compound & space group & theory & remark & result \\
\hline
Cu2ZnSiSe2S2 & Pc & HSE06 & - & cell volume (16 atoms) 318.4 Å³ \\
Na$_{3}$Li$_{3}$Fe$_{2}$F$_{12}$ fluoride garnet & - & r2SCAN+U & - & volume of the unit cell 1866 Å³; number of formula units Z 8; volume per atom 11.66 Å³ \\
Rb2Al2SiGe & Amm2 & HSE06 & - & unit-cell volume 369.7 Å³; number of atoms in the cell 12 \\
TaSTe & F$\bar{4}$3m, cubic & PBEsol & - & cell volume (Z = 16) 1138 Å³ \\
beta-InSe & P63/mmc & PBE+D3(BJ) & - & cell volume V (Z = 4) 236.3 Å³ \\
Ag$_{2}$CdSnTe$_{4}$ & I$\bar{4}$2m, tetragonal & HSE12 & - & unit cell volume 542.7 Å³; number of formula units Z 2; volume per atom 33.92 Å³ \\
Ga$_{7}$AlTe$_{8}$ & P3m1, trigonal & vdW-DF2 & - & conventional cell volume 560.8 Å³; number of formula units Z 1; volume per atom 35.05 Å³ \\
Fe$_{4}$Pt$_{3}$Ni & P4/mmm, tetragonal & EAM (force field) & - & cell volume (8 atoms) 98.87 Å³ \\
Mo4SSe5Te2 & P3m1 & PET-OMat-S+D3(BJ) (machine-learned potential) & - & volume of the conventional unit cell 245.6 Å³; number of formula units Z 1; volume per atom 20.46 Å³ \\
TaNbWMo$_{3}$ & P2$_{1}$/m, monoclinic & SevenNet-l3i5 (machine-learned potential) & - & cell volume (12 atoms) 199.9 Å³ \\
Zr$_{2}$As & P$\bar{6}$2m, hexagonal & BEEF-vdW & - & unit cell volume 180.5 Å³; number of formula units Z 3 \\
CsLa$_{3}$Te$_{4}$ & R$\bar{3}$m, rhombohedral & r2SCAN & - & volume of the unit cell (hexagonal axes) 930.2 Å³; number of formula units Z 3 \\
HgGaTe$_{2}$Cl & Cm, monoclinic & r2SCAN+rVV10 & - & volume of the conventional unit cell (10 atoms) 324.9 Å³ \\
CdZnNCl & P3m1, trigonal & LDA & - & volume of the unit cell (4 atoms) 74.12 Å³ \\
Na$_{7}$As$_{3}$H$_{2}$ & I4/mmm, tetragonal & PBEsol & - & cell volume V 525.6 Å³; number of atoms in the cell 24; volume per atom 21.90 Å³ \\
MgSc2SiO6 & P-6m2 & optPBE-vdW & - & unit cell volume (Z = 1) 110.3 Å³ \\
Sc$_{5}$Fe & C2/m, monoclinic & PBEsol & - & unit cell volume (12 atoms) 247.9 Å³ \\
SrMg$_{2}$Ag$_{4}$ & I4/mmm, tetragonal & r2SCAN & - & volume of the conventional unit cell 297.8 Å³; number of atoms in the cell 14 \\
SrCuN & P6$_{3}$/mmc, hexagonal & PBEsol & - & volume of the unit cell (6 atoms) 88.32 Å³; volume per atom 14.72 Å³ \\
Cs$_{3}$CoFeO$_{5}$ & P2$_{1}$/m, monoclinic & r2SCAN+U & - & unit cell volume 441.4 Å³; number of formula units Z 2; volume per atom 22.07 Å³ \\
TiWSi$_{4}$ & F222, orthorhombic & HSE12s & - & unit cell volume (24 atoms) 324.9 Å³ \\
VW3Ir4 & Imm2 & BEEF-vdW & - & volume of the conventional unit cell 241.8 Å³; number of atoms in the cell 16 \\
GaAl3N4 & P3m1 & PBEsol & - & volume of the conventional unit cell (8 atoms) 85.52 Å³ \\
Hg$_{2}$Mg$_{3}$Te$_{5}$ & R3m, rhombohedral & HSE06 & - & volume of the conventional unit cell (hexagonal axes) 1031 Å³; number of formula units Z 3; volume per atom 34.36 Å³ \\
CuAuSe & C2/c, monoclinic & r2SCAN+rVV10 & - & unit cell volume 470.4 Å³; number of formula units Z 8 \\
full-Heusler YPd$_{2}$Pb & - & PET-OMAD-S (machine-learned potential) & - & volume of the unit cell (16 atoms) 311.7 Å³ \\
SrRuIrS$_{6}$ & P312, trigonal & optB88-vdW & doubtful: it relaxed to a cell whose proportions differ from the given one's by over 8% & unit-cell volume (Z = 1) 191.2 Å³; volume per atom 21.24 Å³ \\
Zr2MnPd & P4/mmm & r2SCAN & - & cell volume V 74.48 Å³; number of atoms in the cell 4; volume per atom 18.62 Å³ \\
InAlO3 & R3 & RPBE+D3 & - & unit-cell volume (hexagonal axes) 334.4 Å³; number of formula units Z 6 \\
SrAg$_{2}$SiTe$_{4}$ & I$\bar{4}$2m, tetragonal & r2SCAN & - & cell volume 497.3 Å³; number of formula units Z 2 \\
MoAu$_{5}$ & Cmmm, orthorhombic & r2SCAN & not the ground state & volume of the unit cell 211.4 Å³; number of atoms in the cell 12 \\
Ta$_{2}$O$_{5}$ & Cmcm, orthorhombic & rev-vdW-DF2 & - & unit cell volume 388.8 Å³; number of atoms in the cell 28; volume per atom 13.89 Å³ \\